Task: estimate the r²SCAN result for YSeS (P21/c).
Answer: density 5.07 g/cm³, energy above competing phases 80 meV/atom and cohesive energy 5.07 eV/atom

Q: What does r²SCAN give for a (102) slab of KBiF4 (P4/mmm)?
A: The surface energy is 0.4 J/m2.